Computed values

At the r²SCAN level, Sc₄SbTe₂Se [I4/mmm] shows a conventional cell volume of 389.7 Å³ and a number of atoms in the cell of 16. At the r2SCAN+rVV10 level, AlPt₃ [Pm3̄m] shows a conventional cell volume of 58.28 Å³ and a number of atoms in the cell of 4. According to PBE+D3(BJ), As₂Se₃ [C2/m] has a conventional cell volume of 455.5 Å³ and a number of atoms in the cell of 20. At the GGA-PBEsol level, Ti₃SrBa₂O₉ [Cm] shows a conventional cell volume (Z = 2) of 371.7 Å³ and a volume per atom of 12.39 Å³. According to LDA, AgFe₃Ti₈ [P4/mmm] has a conventional cell volume of 166.9 Å³, a number of atoms in the cell of 12 and a volume per atom of 13.91 Å³. According to optPBE-vdW, CSi₃ [P6̄m2] has a conventional cell volume (8 atoms) of 121.6 Å³ and a volume per atom of 15.21 Å³. According to SCAN, Zn₂RuCa [P4/mmm] has a conventional cell volume of 68.22 Å³ and a number of formula units Z of 1. According to GGA-PBEsol, Na2SiO3 [Cmc21] has a conventional cell volume (Z = 4) of 310.0 Å³. At the r²SCAN level, Cu₄SrBa [P6/mmm] shows a conventional cell volume of 139.2 Å³ and a number of atoms in the cell of 6. According to GGA-PBE, rock salt LiBr [Fm3̄m] has a conventional cell volume of 167.4 Å³ and a number of atoms in the cell of 8. At the SevenNet-0 (machine-learned potential) level, InAl₃Sc₄Y₂N₁₀ [C2/m] shows a conventional cell volume of 458.9 Å³, a number of formula units Z of 2 and a volume per atom of 11.47 Å³. According to RPBE, wurtzite-stannite MgCu₂SiS₄ has a conventional cell volume of 315.7 Å³ and a number of formula units Z of 2. At the LC-ωPBE level, MoS₃ [P6₃] shows a conventional cell volume (8 atoms) of 168.1 Å³. At the HSE level, Ba3SrZn2Bi2Sb2 [Pm] shows a conventional cell volume of 363.9 Å³ and a number of formula units Z of 1. According to r2SCAN+rVV10, Al₂Rb₃As₃ [P2₁/m] has a conventional cell volume (16 atoms) of 464.0 Å³. According to r²SCAN, KY2OsO6 [P21/c] has a conventional cell volume (20 atoms) of 278.8 Å³ and a volume per atom of 13.94 Å³. At the r²SCAN level, CeNa₃F₇ [Cm] shows a conventional cell volume of 328.0 Å³, a number of atoms in the cell of 22 and a volume per atom of 14.91 Å³. At the HSE level, InRbBr₄ [Pnna] shows a conventional cell volume (Z = 4) of 999.8 Å³. At the GGA-PBEsol level, GaIn₄P₅ [I4̄] shows a conventional cell volume of 484.5 Å³ and a number of atoms in the cell of 20. At the r²SCAN level, Ru₇Co [P6̄m2] shows a conventional cell volume of 105.4 Å³ and a number of atoms in the cell of 8. According to PET-OMat-S (machine-learned potential), Ni₅CaSe₆ [C2/m] has a conventional cell volume of 419.3 Å³ and a number of formula units Z of 2. At the EAM (force field) level, fcc Ru shows a conventional cell volume (4 atoms) of 57.25 Å³. At the vdW-DF3-opt2 level, B1 YS shows a conventional cell volume of 165.8 Å³, a number of atoms in the cell of 8 and a volume per atom of 20.72 Å³. At the r2SCAN+rVV10 level, BiY₄Se₃ [Cmmm] shows a conventional cell volume (16 atoms) of 407.8 Å³. At the r²SCAN level, GaPdLa [I4₁md] shows a conventional cell volume (Z = 4) of 281.3 Å³. According to PET-OMat-S+D3(BJ) (machine-learned potential), Al₆InP₇ [R3m] has a conventional cell volume (hexagonal axes) of 879.7 Å³, a number of formula units Z of 3 and a volume per atom of 20.94 Å³. At the LDA level, PtTiSSe₃ [P3m1] shows a conventional cell volume of 117.5 Å³, a number of atoms in the cell of 6 and a volume per atom of 19.58 Å³. At the r²SCAN level, RbSrIrH6 [F-43m] shows a conventional cell volume (Z = 4) of 497.2 Å³. According to PET-OMat-S (machine-learned potential), In₂PdIrBa [P4/nmm] has a conventional cell volume of 248.3 Å³ and a number of formula units Z of 2. According to GGA-PBEsol, GaNiRuTi [P4mm] has a conventional cell volume of 52.79 Å³ and a number of formula units Z of 1. According to GGA-PBE, BeCO₃ [P3₁21] has a conventional cell volume (15 atoms) of 135.4 Å³. At the PET-OMat-S (machine-learned potential) level, MoAgPt [Cmmm] shows a conventional cell volume of 193.8 Å³, a number of formula units Z of 4 and a volume per atom of 16.15 Å³.